At the r2SCAN+rVV10 level, Sc$_2$K$_3$SbTe$_6$ (C2/m) shows an electron effective mass m$_n$* (density of states) of 4.2 m_e, a N$_c$ at 300 K of 2.2e+20 cm⁻³, a splitting between the lowest and second-lowest conduction bands of 0.02 eV, a hole mass of 0.98 m_e, a DOS effective mass m*$_{DOS}$ (holes) of 4.2 m_e and a VB effective density of states at 300 K of 2.2e+20 cm⁻³.
According to r²SCAN, V$_6$CP$_2$ (C2/m) has a bulk elastic modulus of 224 GPa.
At the r²SCAN level, Ca2MnN3 (C2/c) shows an electron mass parallel to the b-axis of 1.2 m_e, a m$_e$* (11° from c*) of 1.4 m_e and an electron effective mass m$_e$* at 11° from a of 3.0 m_e.
According to r²SCAN, PtRuWV (Pmmm) has a σ$_{abs}$/V for a small spherical nanoparticle in water at λ = 400–700 nm of 8.8 μm²/μm³ and a σ$_{abs}$/V for a small spherical nanoparticle in water at λ = 700–1350 nm of 4.1 μm²/μm³.
At the r2SCAN+rVV10 level, Ga$_6$La$_4$BrF (R3m) shows an enthalpy of formation of -1.37 eV/atom.
According to r2SCAN+rVV10, In3Ga2Bi2 (C2/m) has a centroid of the occupied Ga 4p PDOS (E$_F$ = 0) of -3.57 eV, a Bi 6s PDOS per atom integrated over occupied states of 1.7, a centroid of the occupied Bi 6s PDOS (E$_F$ = 0) of -10.78 eV, a Bi 6p PDOS per atom integrated over occupied states of 3.2 and a centroid of the occupied Bi 6p PDOS (E$_F$ = 0) of -2.71 eV.
At the r2SCAN+rVV10 level, a (1 1 0)-oriented surface of SrBaSi (F$\bar{4}$3m) shows a surface energy of 0.59 J/m².
According to r²SCAN, an interstitial sodium atom (Na$_\text{i}$) in amorphous ZrSiO$_4$ (mean over sites, Fermi level at the valence band's top, against bcc Na) (remark: the same calculation in HSE06 failed its lab check; a learned potential made the glass) has a defect formation energy (q = +1) of -4.53 eV and a defect formation energy (q = 0) of -0.64 eV.
According to r2SCAN+rVV10, AuYCaTe$_3$ (P2$_1$/m) has an E above hull of 32 meV per atom, a cohesive energy of the solid of 4.31 eV/atom, a density of 6.70 g cm⁻³ and a DFT+SOC formation energy of -1.316 eV/atom.
According to r²SCAN, Cs2AgInCl6 double perovskite (Fm-3m) has an orientationally averaged electronic relative permittivity ε$_r$,∞ of 3.371, an orientationally averaged refractive index in the long-wavelength limit of 1.836 and a birefringence Δn (n$_e$ − n$_o$) of 0.000.
According to r²SCAN, Al$_3$AuCa (I4mm) has a NN Au–Al separation of 2.52 Å and a NN Ca–Al separation of 3.21 Å.
According to r²SCAN, Be$_3$Mn$_3$C (Fd$\bar{3}$m) has a density of 5.15 g cm⁻³, an energy relative to competing phases of 31 meV per atom, a cohesive energy of the solid of 4.26 eV/atom and a density of states at the Fermi level of 0.35 per eV per atom.